DFT results

[r2SCAN meta-GGA] intermetallic WCrIr6 in P4/mmm, tetragonal: DOS at E_F = 0.55 per eV per atom
[r2SCAN meta-GGA] Ag3Al7 in P-1: DOS at E_F = 0.31 per eV per atom